DFT results

Task: estimate the r2SCAN+rVV10 result for AuSeO3 [No. 2].
Answer: effective mass of electrons in the layer plane 2.2 mₑ, m*_DOS (electrons) 3.6 mₑ, N_C (300 K) 1.7e+20 cm^-3, spacing of the two lowest CBs 2.21 eV, hole effective mass 2.5 mₑ and m_h* (∥ layers) 4.5 mₑ

Task: estimate the r2SCAN+rVV10 result for K2NaRhCl6 [P-3m1].
Answer: size of the Cl NMR quadrupolar coupling C_Q 35.1 MHz and highest ν_NQR(Cl) 17.5 MHz

Q: What does r2SCAN shifted to the HSE06 gap give for K2Rh2NpS6 [C2/m]?
A: The refractive index at 589 nm normal to the ab plane is 2.54, the RI at 589 nm (along b) is 3.26 and the refractive index for 589 nm light polarised parallel to the a-axis is 3.27.

Task: estimate the r2SCAN+rVV10 with HSE06 band edges result for monolayer GaTe on AuIn2(111) (remark: this method failed a lab check: a barrier's change between two contacts, against spectra).
Answer: n-type Schottky barrier height 0.567 eV and p-type Schottky barrier height 1.56 eV

Q: What does DFT-HSE06 give for Rb2MnV2O7 [No. 136]?
A: The computed E_g^dir is 3.77 eV.

Q: What does MACE-MPA-0 (machine-learned potential) give for MgZnO2 [Pna21]?
A: The ΔH_f is -2.18 eV per atom.

Task: estimate the DFT-HSE06 result for CsKSnF6 [P312] (on the lattice of CsTlSnF6).
Answer: computed lowest direct band-gap energy E_dir 7.655 eV

Q: What does r2SCAN+U give for Ti4V2O9 [No. 9]?
A: The elastic constant C44 is 91.0 GPa, the elastic constant C55 is 90.1 GPa, the elastic constant C66 is 73.4 GPa, the elastic constant C15 is -3.4 GPa, the elastic constant C25 is 16.9 GPa and the elastic constant C35 is 11.4 GPa.